According to r2SCAN meta-GGA, CaAu6Ge2 (space group P4/mmm) has an energy above hull of 46 meV/atom, a cohesive energy of 3.63 eV/atom, a states at Fermi level of 0.29 per eV per atom, an unenhanced Sommerfeld coefficient of 6.21 mJ/(mol K²), a density of 13.15 g/cm³ and a formation energy with spin-orbit coupling of -0.257 eV/atom.
According to r2SCAN meta-GGA, wurtzite-stannite Cu2MnGeSe4 has a vibrational entropy (50 K) of 42.4 J/(mol K), a vibrational entropy (100 K) of 113.6 J/(mol K), a vibrational entropy (200 K) of 224.0 J/(mol K), a vibrational entropy (298 K) of 297.6 J/(mol K), a vibrational entropy (600 K) of 433.6 J/(mol K) and a vibrational entropy (1000 K) of 534.4 J/(mol K).
At the r2SCAN meta-GGA level, La4InN (space group Cmcm, no. 63) shows an energy above hull of 93 meV/atom, a cohesive energy of 4.59 eV/atom, a states at Fermi level of 0.75 per eV per atom, an unenhanced Sommerfeld coefficient of 10.56 mJ/(mol K²) and a density of 6.52 g/cm³.
At the r2SCAN+rVV10 level, La4CSe3 (space group P2/c, no. 13) shows an energy above hull of 5 meV/atom, a cohesive energy of 5.87 eV/atom, a states at Fermi level of 0.41 per eV per atom, an unenhanced Sommerfeld coefficient of 7.76 mJ/(mol K²) and a density of 6.30 g/cm³.
At the r2SCAN+U level, uvarovite (Ca3Cr2Si3O12) shows an isochoric heat capacity (50 K) of 20 J/(mol K), an isochoric heat capacity (100 K) of 98 J/(mol K), an isochoric heat capacity (200 K) of 248 J/(mol K), an isochoric heat capacity (298 K) of 338 J/(mol K), an isochoric heat capacity (600 K) of 444 J/(mol K) and an isochoric heat capacity (1000 K) of 478 J/(mol K).
At the PBEsol+DMFT level, CoNi12Li3 (space group P4/mmm, no. 123) shows an electronic heat capacity coefficient γ of 222.1 mJ/(mol K²).
According to r2SCAN meta-GGA, Ni8In2Bi (space group P4/mmm, no. 123) has an energy above hull of 123 meV/atom, a cohesive energy of 3.99 eV/atom, a states at Fermi level of 0.63 per eV per atom, an unenhanced Sommerfeld coefficient of 16.4 mJ/(mol K²), a density of 9.95 g/cm³ and a formation energy with spin-orbit coupling of 0.052 eV/atom.
At the PBEsol+DMFT level, VW3CN3 (space group Pmm2, no. 25) shows an electronic heat capacity coefficient γ of 8.832 mJ/(mol K²).
At the PBEsol+DMFT level, Y4Fe4BC3 (space group I4mm, no. 107) shows an electronic heat capacity coefficient γ of 32.76 mJ/(mol K²).
According to r2SCAN meta-GGA, La2Ni2GeAs (space group P-6m2, no. 187) has an energy above hull of 41 meV/atom, a cohesive energy of 4.95 eV/atom, a states at Fermi level of 0.50 per eV per atom, an unenhanced Sommerfeld coefficient of 7.08 mJ/(mol K²) and a density of 7.18 g/cm³.
At the r2SCAN meta-GGA level, Mg2GaBi (space group P4/mmm) shows an energy above hull of 181 meV/atom, a cohesive energy of 2.21 eV/atom, a states at Fermi level of 0.30 per eV per atom, an unenhanced Sommerfeld coefficient of 2.80 mJ/(mol K²), a density of 5.92 g/cm³ and a formation energy with spin-orbit coupling of -0.058 eV/atom.
At the r2SCAN meta-GGA level, YScNi2Si4 (space group Amm2, no. 38) shows an energy above hull of 12 meV/atom, a cohesive energy of 5.33 eV/atom, a states at Fermi level of 0.35 per eV per atom, an unenhanced Sommerfeld coefficient of 6.56 mJ/(mol K²) and a density of 4.88 g/cm³.
According to PBEsol+DMFT, Co6Sn5Al (space group Cmmm) has an electronic heat capacity coefficient γ of 66.38 mJ/(mol K²).
According to PBEsol+DMFT, Pt4NiAu (space group P4/mmm) has an electronic heat capacity coefficient γ of 28.842 mJ/(mol K²).
At the r2SCAN meta-GGA level, YSc3P4 (space group Pm-3m, no. 221) shows a mean linear thermal expansion coefficient at 300 K of 9.704 10⁻⁶/K, a mean Grüneisen parameter at 300 K of 1.520, a heat capacity at constant pressure at 300 K of 180.96 J/(mol K) and an entropy at 298.15 K of 198.08 J/(mol K).
According to r2SCAN+rVV10, a-In20Ga8Se6S66 (at.%) (remark: a learned potential made the glass) has a vibrational entropy at 300 K of 4.03 k_B per atom and a zero-point energy of 37.3 meV/atom.